Computed values

Q: What does r²SCAN give for Fe3 Si2 Y1 [P6/mmm]?
A: The reflectance (450 nm) is 50 %, the reflectance (550 nm) is 49 %, the reflectance (633 nm) is 56 % and the reflectance (650 nm) is 56 %.

Task: estimate the r2SCAN+U+rVV10 result for Br6 Mn1 Zr1 [P-31c].
Answer: mean Bader basin volume (Mn) 12.1 Å³, mean Bader basin volume (Zr) 12.6 Å³ and mean Bader basin volume (Br) 35.8 Å³

Task: estimate the r²SCAN result for B2 Ni2 Tb1 [C2/c].
Answer: interband ε2 (3 eV) 11 and interband ε2 (5 eV) 6.6

Q: What does r²SCAN give for Ca1 Ga5 Ni2 [Immm]?
A: The width of hyperbolic range is 0.00 eV and the mean interband ε2 from 800 to 2500 nm is 39.